Cs3B4C32 (P2/m) by DFT (r2SCAN) => conventional cell volume 606.1 Å³, number of formula units Z 1
In4GeSb2Te (I-42m, #121) by MS1 => conventional cell volume 544.2 Å³, number of atoms in the cell 16
CsVCl6 (C2/m, #12) by DFT (r2SCAN) => conventional cell volume 496.7 Å³, number of atoms in the cell 16, volume per atom 31.05 Å³
CaVO2Se (Amm2) by CHGNet 0.3.0 (machine-learned potential) => conventional cell volume (Z = 2) 163.8 Å³
Sc3Ir2Ag3 (P-62m, #189) by DFT (LDA) => conventional cell volume (Z = 1) 137.8 Å³
LiYZr15O30 (P1, #1) by DFT (r2SCAN) => conventional cell volume (47 atoms) 574.8 Å³
RhCu2Mg3 (P4/mmm) by DFT (PBEsol) => conventional cell volume (Z = 1) 89.56 Å³, volume per atom 14.93 Å³
Ti4C3N (Pm-3m, #221) by DFT (LDA) => conventional cell volume (Z = 1) 75.89 Å³
TaCuAl (P4/nmm, #129) by r2SCAN+SOC => conventional cell volume 91.76 Å³, number of atoms in the cell 6
Dy2AuAl6Si4 (R-3m, #166) by DFT (PBEsol) (remark: not the ground state) => conventional cell volume (hexagonal axes, Z = 3) 754.5 Å³
SrSc(PO4)2 (C2/m, #12) by DFT (r2SCAN) => conventional cell volume 333.1 Å³, number of atoms in the cell 24
W3Ag (Pm-3m) by PBE+SOC => conventional cell volume 64.10 Å³, number of formula units Z 1